Computed values

formula  symmetry  method  result
BiYO4  C2/c  HSE06+D3  volume of the unit cell 305.3 Å³; number of atoms in the cell 24
GeNH6F  R3m  PBEsol+D3  unit-cell volume (hexagonal axes) 261.4 Å³; number of atoms in the cell 27
InScYN3  P3m1  SevenNet-l3i5 (machine-learned potential)  unit cell volume 78.86 Å³; number of formula units Z 1
RhMnGe4  I4/mcm  r2SCAN  volume of the unit cell 390.7 Å³; number of atoms in the cell 24